First-principles data

When tetragonal AuIr2Ti2 (No. 127) is calculated with DFT-r2SCAN, the shear modulus is 69.6 GPa, the Young's modulus is 188 GPa, the Poisson ratio is 0.35, the density is 14.1 g/cm³, the hydrostatic bulk modulus is 209 GPa and the universal anisotropy index is 0.82. When trigonal Nb3S4 (No. 164) is calculated with r2SCAN+rVV10, the shear modulus is 47.3 GPa, the Young's modulus is 118 GPa, the Poisson ratio is 0.25, the density is 5.64 g/cm³, the hydrostatic bulk modulus is 66.7 GPa and the universal anisotropy index is 2.5. We ran r2SCAN+rVV10 on tetragonal CaS2Sr (No. 123) and found that its shear modulus is 39.4 GPa, its Young's modulus is 96.5 GPa, its Poisson ratio is 0.22, its density is 3.17 g/cm³, its hydrostatic bulk modulus is 58.3 GPa and its universal anisotropy index is 0.47. When hexagonal Ca2Ga12Pt7 (No. 174) is calculated with DFT-r2SCAN, the shear modulus is 41.8 GPa, the Young's modulus is 113 GPa, the Poisson ratio is 0.35, the density is 10.6 g/cm³, the hydrostatic bulk modulus is 123 GPa and the universal anisotropy index is 0.01. When Dy5Sb3 (P63/mcm) is calculated with r2SCAN+rVV10, the shear modulus is 43.0 GPa, the Young's modulus is 108 GPa, the Poisson ratio is 0.26, the density is 9.11 g/cm³, the hydrostatic bulk modulus is 75.0 GPa and the universal anisotropy index is 0.10. We ran DFT-r2SCAN on monoclinic PdRh3Zr4 (No. 6) and found that its shear modulus is 34.6 GPa, its Young's modulus is 96.5 GPa, its Poisson ratio is 0.39, its density is 8.84 g/cm³, its hydrostatic bulk modulus is 143 GPa and its universal anisotropy index is 1.8. We ran DFT-r2SCAN on orthorhombic Ni2SnY2 (No. 65) and found that its shear modulus is 34.7 GPa, its Young's modulus is 92.2 GPa, its Poisson ratio is 0.33, its density is 6.80 g/cm³, its hydrostatic bulk modulus is 89.4 GPa and its universal anisotropy index is 1.6. When monoclinic KLiNi6O12Sb2 (No. 12) is calculated with r2SCAN+U, the shear modulus is 34 GPa and the Young's modulus is 88 GPa. We ran DFT-r2SCAN on monoclinic Li2S3Sn2 (No. 12) and found that its shear modulus is 20 GPa and its Young's modulus is 48 GPa. When hexagonal Al6IrSi2 (No. 189) is calculated with DFT-r2SCAN, the shear modulus is 66.3 GPa, the Young's modulus is 165 GPa, the Poisson ratio is 0.25, the density is 4.75 g/cm³, the hydrostatic bulk modulus is 108 GPa and the universal anisotropy index is 0.10. When rhombohedral N2NbTi (No. 166) is calculated with DFT-r2SCAN, the shear modulus is 167.6 GPa and the Young's modulus is 426 GPa. We ran DFT-r2SCAN on Ca2Mg2In2N (I41/amd) and found that its shear modulus is 41.5 GPa, its Young's modulus is 99.8 GPa, its Poisson ratio is 0.20, its density is 4.12 g/cm³, its hydrostatic bulk modulus is 56.0 GPa and its universal anisotropy index is 0.58.